{"formula": "NiCo5", "sg": "P2/m, #10", "case": "using the NiCu5 cell parameters", "xc": "EAM (force field)", "remark": "without LO-TO splitting", "highest-frequency Γ mode without LO–TO splitting [cm-1]": 285}